Compound & Space group & Theory & Result \\
\hline
tetragonal CaCu$_{2}$SiS$_{4}$ & I$\bar{4}$2m, #121 & PET-OMAD-S (machine-learned potential) & volume of the conventional unit cell 303.6 Å³; number of formula units Z 2; volume per atom 18.98 Å³ \\
trigonal Ga$_{6}$NP$_{4}$As & P3m1, #156 & MACE-MPA-0 (machine-learned potential) & volume of the conventional unit cell (Z = 1) 238.4 Å³; volume per atom 19.86 Å³ \\